First-principles data

crystal & space group & theory & remark & result \\
\hline
L12 FePt$_{3}$ & - & MACE-MPA-0 (machine-learned potential) & not the ground state & volume of the unit cell 59.82 Å³; number of atoms in the cell 4 \\
yttrium monoaluminate & Ia$\bar{3}$ & r²SCAN & - & volume of the unit cell 1867 Å³; number of formula units Z 32 \\
Mg$_{5}$In$_{3}$ & Fmmm & r²SCAN & - & volume of the unit cell (Z = 4) 717.4 Å³ \\
GeSb2Se4 & I-4m2 & PET-MAD-S 1.6 (machine-learned potential) & - & volume of the unit cell (Z = 2) 368.0 Å³ \\
Sc2GeSe & P63/mmc & r²SCAN & - & volume of the unit cell (8 atoms) 168.6 Å³; volume per atom 21.08 Å³ \\
Ca3WO6 & P21/c & RPBE & - & volume of the unit cell 272.0 Å³; number of atoms in the cell 20; volume per atom 13.60 Å³ \\
Hf3Cu2AgS8 & R-3m & HSE06 & - & volume of the unit cell (hexagonal axes) 858.8 Å³; number of formula units Z 3 \\
TiAuAl$_{2}$ & P4/mmm & vdW-DF-cx & - & volume of the unit cell 62.60 Å³; number of formula units Z 1; volume per atom 15.65 Å³ \\
TiBi$_{2}$AlO$_{6}$ & R3 & MACE-MPA-0 (machine-learned potential) & - & volume of the unit cell (hexagonal axes) 361.7 Å³; number of atoms in the cell 30 \\
NaPdSb & P63/mmc & r²SCAN+SOC & - & volume of the unit cell (Z = 2) 118.9 Å³ \\
In$_{3}$TlAl$_{2}$Sb$_{6}$ & Pmm2 & PBEsol & - & volume of the unit cell (Z = 1) 396.8 Å³ \\
Fe$_{9}$Co$_{2}$Mn & P4/mmm & r²SCAN & - & volume of the unit cell (12 atoms) 141.5 Å³; volume per atom 11.79 Å³ \\